Computed values

tetragonal Ti2SnNbSr4O12 [I4/mmm, no. 139] / DFT-LDA / unit cell volume (40 atoms) 490.1 Å³
stannite ZnCu2SiTe4 [I-42m, no. 121] / r2SCAN+rVV10 / unit cell volume (Z = 2) 419.5 Å³ / volume per atom 26.22 Å³
rhombohedral CdCl2 [R-3m, no. 166] / HSE06 hybrid DFT / volume of the conventional unit cell (hexagonal axes, 9 atoms) 256.1 Å³
AgAl5Se8 [P-42m] / r2SCAN meta-GGA / cell volume 350.4 Å³ / number of atoms in the cell 14
rock-salt SnTe [Fm-3m, no. 225] / DFT (PBE) / unit cell volume 265.3 Å³ / number of atoms in the cell 8
orthorhombic Cu2NiRh [Pmm2, no. 25] / r2SCAN meta-GGA / cell volume V (4 atoms) 47.86 Å³ / volume per atom 11.96 Å³
tetragonal CoCuNb2 [P4/mmm, no. 123] / DFT (PBE) / unit-cell volume 58.61 Å³ / number of formula units Z 1 / volume per atom 14.65 Å³
Zr2TiCo6Sn3 [Immm] / r2SCAN meta-GGA / cell volume (24 atoms) 357.1 Å³ / volume per atom 14.88 Å³
orthorhombic Co2Fe4EuGe6 [Cmcm, no. 63] / PBE+U / volume of the unit cell 732.7 Å³ / number of formula units Z 4
tetragonal NbLaO4 [P-4m2, no. 115] / MACE-MPA-0+D3(BJ) (machine-learned potential) / cell volume V (6 atoms) 74.62 Å³
tetragonal Zn2Ag5Mg [I4/mmm, no. 139] / DFT (PBEsol) / cell volume (Z = 2) 258.1 Å³
orthorhombic BiAgPdBaSb [Pma2, no. 28] / PET-OMat-S (machine-learned potential) / unit cell volume 545.4 Å³ / number of atoms in the cell 20 / volume per atom 27.27 Å³
BaV2H2 [P-3m1] / DFT (PBEsol) / cell volume 78.39 Å³ / number of atoms in the cell 5 / volume per atom 15.68 Å³
Sn4S5Se3 [P3m1] / rVV10 / unit cell volume 298.6 Å³ / number of formula units Z 1 / volume per atom 24.88 Å³
CaGd2Au7Si4 [Pnnm] / PBE+U / volume of the conventional unit cell (Z = 2) 543.5 Å³ / volume per atom 19.41 Å³
trigonal SiMoN2 [P3m1, no. 156] / DFT (PBE) / unit cell volume 42.22 Å³ / number of atoms in the cell 4
VMnCo6 [Amm2] / MACE-MPA-0 (machine-learned potential) / unit-cell volume 176.9 Å³ / number of atoms in the cell 16
tetragonal Al2CuSc3 [P4/mmm, no. 123] / r2SCAN meta-GGA / unit cell volume (6 atoms) 111.6 Å³
tetragonal As2Sr2CaCu2O8 [I4/mmm, no. 139] / PBE+D3(BJ) / unit cell volume (30 atoms) 402.1 Å³ / volume per atom 13.40 Å³
GeSb2Se4 [R3m] / r2SCAN+rVV10 / unit-cell volume (hexagonal axes, Z = 3) 545.2 Å³
orthorhombic Tl4S3 [Pnma, no. 62] / r2SCAN meta-GGA / unit cell volume 829.1 Å³ / number of atoms in the cell 28
spinel Ni2ZnO4 / PET-OMat-S (machine-learned potential) / volume of the conventional unit cell (Z = 8) 578.8 Å³
rhombohedral PbSn2Si [R3m, no. 160] / r2SCAN+rVV10 / cell volume V (hexagonal axes) 770.8 Å³ / number of atoms in the cell 24 / volume per atom 32.11 Å³
spinel V2CuS4 / r2SCAN meta-GGA / volume of the conventional unit cell 957.6 Å³ / number of formula units Z 8